Simulation summary

Calculations on orthorhombic Ti3RhIr2 in #65 with DFT-r2SCAN yield a N(E_F) including spin-orbit coupling of 0.99 per eV per atom and a SOC-corrected cohesive energy of 6.21 eV/atom. With DFT-PBEsol, we obtain for monoclinic MgSbTe2Br in #12 a B_0 of 26 GPa. When GdPd (Cmcm) is measured, the formation enthalpy is -165 kJ/mol (298 K, high temperature calorimetry). With B3LYP, we obtain for orthorhombic GdPd in #63 a ΔE_f of -1.06 eV/atom. With DFT-r2SCAN, we obtain for LiS2 in P21/c a DOS effective mass m_d* of the conduction band of 1.0 m_0, an effective DOS N_c (T = 300 K) of 2.7e+19 per cm³, a gap to the next-higher conduction band of 0.07 eV, a m_h* of 1.5 m_0, a m_dh* of 2.0 m_0 and an effective density of states in the valence band at 300 K of 7.2e+19 per cm³. Calculations on monoclinic C4HClN2S2 in #14 with r2SCAN+rVV10 yield an E above hull of 377 meV/atom, an energy of cohesion of 4.80 eV/atom and a D_calc of 1.84 g/cc. With r2SCAN+rVV10, we obtain for P42/nmc ZrO2(101) on I41/a HfGeO4(112), fit 2 an interface separation energy of 2.91 J/m², a closest atomic contact across the interface of 1.81 Å and an interface dipole barrier of -0.378 eV. Calculations on monoclinic BaLa2BeO5 in #14 with DFT-r2SCAN yield a main component V_zz of the EFG tensor at Ba of 8.40 ×10²¹ V/m², a Ba quadrupolar asymmetry parameter η_Q of 0.50, a size of the Ba NMR quadrupolar coupling C_Q of 47.9 MHz, a highest nuclear quadrupole resonance frequency of barium of 24.9 MHz, a main component V_zz of the EFG tensor at Be of 0.166 ×10²¹ V/m² and a Be quadrupolar asymmetry parameter η_Q of 0.87. With DFT-r2SCAN, we obtain for monoclinic PbGe2Si3N8 in #6 a CBM effective mass of 0.45 m_0. With DD-RSH-CAM, we obtain for S_O in zircon-type scandium phosphate a (4+/2+) thermodynamic transition level above the valence band edge of 1.60 eV, a (4+/2+) thermodynamic transition level below the conduction band edge of 7.27 eV, a (2+/0) thermodynamic transition level above the valence band edge of 2.83 eV and a (2+/0) thermodynamic transition level below the conduction band edge of 6.05 eV. Calculations on monoclinic CsNpGeI6 in #5 with r2SCAN+rVV10 yield an energy of cohesion of 3.14 eV/atom, a D_calc of 4.58 g/cc and a formation energy with SOC of -1.046 eV/atom. With DFT-r2SCAN, we obtain for orthorhombic antiperovskite Ca3SiO in #62 (at T = 300 K) a phonon frequency at which cumulative κ_lat reaches 50% of the total of 98 1/cm and a phonon frequency at which cumulative κ_lat reaches 90% of the total of 282 1/cm. With DFT-r2SCAN, we obtain for orthorhombic AcMg2VN4 in #31 an E above hull of 0.0 meV/atom, an energy of cohesion of 5.08 eV/atom, a D_calc of 5.50 g/cc and a formation energy with SOC of -1.232 eV/atom. With DFT-r2SCAN, we obtain for LaNi3Si2 in P63/mmc an unscreened plasma frequency of 4.63 eV, a √⟨v_F²⟩ of 4.61 ×10⁵ m/s, a resistivity–mean free path product (ρλ) of 11.4 ×10⁻¹⁶ Ω m², a smallest intraband plasma frequency of 3.30 eV, a plasma frequency along the direction where it is highest of 5.17 eV and a resistivity × MFP along the best axis of 9.54 ×10⁻¹⁶ Ω m². With DFT-PBEsol, we obtain for triclinic ZnHgIn2F10 in #2 a volume per atom of 14.8 A^3/atom. With DFT-PBEsol, we obtain for orthorhombic CoCuAuNi2 in #31 (superlattice with a 2 + 2 repeat) a magnetization M of 0.49 μ_B/atom. With DFT-r2SCAN, we obtain for BaAg3Cd2 in P6/mmm a Ba 5d PDOS at E_F (states/eV/Ba atom) of 0.74, an Ag 4d PDOS at E_F (states/eV/Ag atom) of 0.039 and a Cd 4d PDOS at E_F (states/eV/Cd atom) of 0.009. With DFT-r2SCAN, we obtain for orthorhombic Ca2Ag3Al5 in #72 an interband imaginary permittivity ε″ at 0.5 eV of 100, an interband imaginary permittivity ε″ at 0.75 eV of 44, an interband imaginary permittivity ε″ at 1 eV of 24, an interband imaginary permittivity ε″ at 1.25 eV of 14, an interband imaginary permittivity ε″ at 1.5 eV of 14 and an interband imaginary permittivity ε″ at 2 eV of 11. Calculations on tetragonal PdCu2Ag in #123 with DFT-r2SCAN yield a lowest ω_opt(Γ) (< 0 if imaginary) of 110.9 1/cm. Calculations on tetragonal Nb2Ni9Au in #123 with DFT-r2SCAN yield a distance between the nearest niobium and nickel atoms of 2.49 Å, a nearest-neighbour spacing d(Ni–Ni) of 2.54 Å and a distance between the nearest nickel and gold atoms of 2.58 Å. With DFT-HSE06, we obtain for triclinic C10H22PPt in #2 a computed E_gap of 4.04 eV. Calculations on triclinic AgMoF6 in #2 with r2SCAN+U shifted to the HSE06 gap yield a refractive index n (λ → ∞) of 1.74, an optical permittivity ε_opt of 3.02, a n(589 nm) of 1.95, a birefringence Δn at long wavelengths of 0.094, a Δn at 589 nm of 0.229 and a direct absorption edge (α = 1 μm⁻¹) of 2.11 eV. Calculations on orthorhombic LaAsTe(001)/cubic BaSnO3(100) with r2SCAN+rVV10 yield an interface separation energy of 1.82 J/m², a closest atomic contact across the interface of 2.51 Å and an interface dipole barrier of 0.411 eV. Calculations on a 2D sheet of orthorhombic AgCoCl3 in #36 (1-layer) with HSE06+D3 (remark: not the ground state) yield a cleavage energy E_cl of 0.15 J/m². Calculations on monoclinic Ca2YTaO6 in #14 with DFT-r2SCAN yield a distance between the nearest tantalum and oxygen atoms of 1.98 Å, a distance between the nearest yttrium and oxygen atoms of 2.23 Å and a distance between the nearest calcium and oxygen atoms of 2.32 Å. With r2SCAN+rVV10, we obtain for trigonal NaBaScBr6 in #163 a DOS effective mass m_d* of the conduction band of 19 m_0, an effective DOS N_c (T = 300 K) of 2e+21 per cm³, a gap to the next-higher conduction band of 0.00 eV, a m_h* of 4.7 m_0, a m_dh* of 10 m_0 and an effective density of states in the valence band at 300 K of 8.3e+20 per cm³. Experiment gives PuGa3 (R-3m) a band gap of 0 eV (rhombohedral, a metal, no gap). Calculations on trigonal PuGa3 with DFT-r2SCAN yield a computed fundamental gap including spin–orbit effects of 0.00 eV. Calculations on trigonal Ag2FeAlO4 in #164 with r2SCAN+U yield a max. phonon frequency of 782 1/cm, an average phonon frequency of 345 1/cm, a Debye temperature θ_D from the average phonon frequency of 661 K, a largest gap in the phonon spectrum of 0 1/cm, a zero-point energy (ZPE) of 64.1 meV/atom and a mass-specific isochoric heat capacity at 298 K of 0.426 J g⁻¹ K⁻¹. Calculations on amorphous Nb70Ge30 with DFT-r2SCAN (remark: a learned potential made the glass) yield a Kubo–Greenwood electrical resistivity at 300 K of 174 μΩ·cm. With DFT-r2SCAN, we obtain for rhombohedral Li4FeH6 in #167 a distance between the nearest iron and hydrogen atoms of 1.60 Å and a distance between the nearest lithium and hydrogen atoms of 1.95 Å. With DFT-r2SCAN, we obtain for Hf4CoNi3 in Pmm2 a D(E_F) of 0.67 per eV per atom. Calculations on the (131) surface of Na3Mn2SbO6 in C2/m (ending in O over Na3Mn2SbO4, from the bulk band edges) with r2SCAN+U yield a conduction band minimum below the vacuum level of 2.19 eV. Calculations on cubic HfPd2In in #225 with DFT-HSE06 yield a B_0 of 155 GPa.